Computed values

r2SCAN with HSE06 band edges run on AlP(001)–TiCr2 interface (remark: this method failed its lab check) finished: electron barrier = 0.63 eV, hole barrier = 1.62 eV
r2SCAN+rVV10 with HSE06 band edges run on CsN3(112) [I4/mcm] with an Ir4Si5(001) [P21/m] overlayer (remark: this method failed a lab check: a barrier's change between two metals on one substrate) finished: electron barrier = 1.88 eV, hole barrier = 3.52 eV
r2SCAN+rVV10 with HSE06 band edges run on single-layer MoTe2 supported on Mg(10-10) (remark: this method failed a lab check: a barrier's change between two contacts, against spectra) finished: electron barrier = 0.412 eV, hole barrier = 0.964 eV
r2SCAN with HSE06 band edges run on Si(111)–NiSi interface, with interfacial La (remark: this method failed its lab check) finished: electron barrier = 0.29 eV, hole barrier = 0.83 eV
r2SCAN+rVV10 with HSE06 band edges run on Ni(001)/Hf-ended orthorhombic perovskite-structured SrHfO3(101) finished: electron barrier = 2.29 eV
r2SCAN+rVV10 with HSE06 band edges run on SrIn2P2(0001) [P63/mmc] with a V2AlC(0001) [P63/mmc] overlayer (remark: this method failed a lab check: a barrier's change between two metals on one substrate) finished: electron barrier = 1.06 eV, hole barrier = -0.06 eV
r2SCAN with HSE06 band edges run on Ge(111)–Ti2N interface (remark: this method failed its lab check) finished: electron barrier = 0.52 eV, hole barrier = 0.14 eV
r2SCAN with HSE06 band edges run on RhPb2 on AlSb(110) (remark: this method failed its lab check) finished: electron barrier = 0.91 eV, hole barrier = 0.66 eV
r2SCAN+rVV10 with HSE06 band edges run on Ru(0001)/rhombohedral perovskite-structured LaAlO3(10−10) finished: electron barrier = 2.30 eV
r2SCAN+rVV10 with HSE06 band edges run on Fm-3m Ni(111) on P63/mmc SrCuAs(0001) (remark: this method failed a lab check: a barrier's change between two metals on one substrate) finished: electron barrier = 0.76 eV, hole barrier = -0.24 eV
r2SCAN+rVV10 with HSE06 band edges run on LaYO3(001) [Pnma] with a BaAg2(112) [Imma] overlayer (remark: this method failed a lab check: a barrier's change between two metals on one substrate) finished: electron barrier = 2.79 eV, hole barrier = 3.57 eV
r2SCAN+rVV10 with HSE06 band edges run on Ba3As2O8(01-12) [R-3m] with a NbN(100) [Fm-3m] overlayer (remark: this method failed a lab check: a barrier's change between two metals on one substrate) finished: electron barrier = 0.95 eV, hole barrier = 5.32 eV
r2SCAN+rVV10 with HSE06 band edges run on KNbO3(010) [Amm2] with a RhSi(110) [P213] overlayer (remark: this method failed a lab check: a barrier's change between two metals on one substrate) finished: electron barrier = -0.195 eV, hole barrier = 3.49 eV
r2SCAN with HSE06 band edges run on N-terminated diamond(111)–V2B3 interface (remark: this method failed its lab check) finished: electron barrier = 3.37 eV, hole barrier = 1.93 eV
r2SCAN+rVV10 with HSE06 band edges run on Sb(0001) on Al2O3(11−20) (corundum structure) finished: electron barrier = 3.35 eV
r2SCAN with HSE06 band edges run on CdSe(0001)–TaSi2 interface (remark: this method failed a lab check: a barrier's change between two contacts on one III–V crystal; this method failed a lab check: a barrier's change between two nitrides or other such compounds on Si or Ge) finished: electron barrier = -0.22 eV, hole barrier = 1.63 eV
r2SCAN with HSE06 band edges run on Ga2AsSb(001)–TaSi2 interface (remark: this method failed a lab check: a barrier's change between two contacts on one III–V crystal; this method failed a lab check: a barrier's change between two nitrides or other such compounds on Si or Ge) finished: electron barrier = 0.06 eV, hole barrier = 0.35 eV
r2SCAN with HSE06 band edges run on F-terminated diamond(110)–Ti5Ge3 interface (remark: this method failed its lab check) finished: electron barrier = 2.93 eV, hole barrier = 2.36 eV
r2SCAN+rVV10 with HSE06 band edges run on P6/mmm HfB2(0001) on P-3m1 Pr2O2Se(0001) (remark: this method failed a lab check: a barrier's change between two metals on one substrate; 4f levels left out) finished: electron barrier = 0.47 eV, hole barrier = 2.53 eV
r2SCAN with HSE06 band edges run on 6H-SiC(0001)–Rh interface (remark: this method failed its lab check) finished: electron barrier = 1.63 eV, hole barrier = 1.28 eV
r2SCAN+rVV10 with HSE06 band edges run on CdSe(10-10) [P63mc] with a NdTe(100) [Fm-3m] overlayer (remark: this method failed a lab check: a barrier's change between two metals on one substrate; 4f levels left out) finished: electron barrier = -0.05 eV, hole barrier = 1.51 eV
r2SCAN with hybrid band edges run on Si0.8Zr0.2O1.45N0.36/4H-SiC gate stack (remark: a learned potential made the glass; this method failed a lab check: barrier for electrons) finished: electron barrier = 1.894 eV
r2SCAN+rVV10 with HSE06 band edges run on Cu(001)/matlockite-structured LaOBr(001) finished: electron barrier = 1.25 eV
r2SCAN with HSE06 band edges run on AlGaSb2(110)–YGa2 interface (remark: this method failed its lab check) finished: electron barrier = 0.47 eV, hole barrier = 0.37 eV
r2SCAN+rVV10 with HSE06 band edges run on Mg2Ge(111) [Fm-3m] with a Pd(110) [Fm-3m] overlayer (remark: this method failed a lab check: a barrier's change between two metals on one substrate) finished: electron barrier = 0.24 eV, hole barrier = 0.18 eV
r2SCAN+rVV10 with HSE06 band edges run on Si3N4(10-10) [P31c] with a PrMg(110) [Pm-3m] overlayer (remark: this method failed a lab check: a barrier's change between two metals on one substrate; 4f levels left out) finished: electron barrier = 3.83 eV, hole barrier = 2.32 eV
r2SCAN+rVV10 with HSE06 band edges run on Pm-3m ScPt(110) on I4/mmm Ba2SnO4(001) (remark: this method failed a lab check: a barrier's change between two metals on one substrate) finished: electron barrier = 0.419 eV, hole barrier = 4.00 eV
r2SCAN+rVV10 with HSE06 band edges run on CuPd(110) on Y2SiO5(−111) (X2 oxyorthosilicate structure) finished: electron barrier = 3.26 eV
r2SCAN+rVV10 with HSE06 band edges run on HfGeO4(112) [I41/a] with a MoTe2(001) [P21/m] overlayer (remark: this method failed a lab check: a barrier's change between two metals on one substrate) finished: electron barrier = 3.07 eV, hole barrier = 3.17 eV
r2SCAN+rVV10 with HSE06 band edges run on InGaP2(001) [P-4m2] [zincblende (100)] with a LaTe(100) [Fm-3m] overlayer (remark: this method failed a lab check: a barrier's change between two metals on one substrate) finished: electron barrier = 0.55 eV, hole barrier = 1.23 eV
r2SCAN+rVV10 with HSE06 band edges run on IrAs3(100) [Im-3] with a LaPd3(100) [Pm-3m] overlayer (remark: this method failed a lab check: a barrier's change between two metals on one substrate) finished: electron barrier = 1.09 eV, hole barrier = -0.360 eV
r2SCAN with HSE06 band edges run on AlN(0001)–VNi3 interface (remark: this method failed its lab check) finished: electron barrier = 2.93 eV, hole barrier = 2.68 eV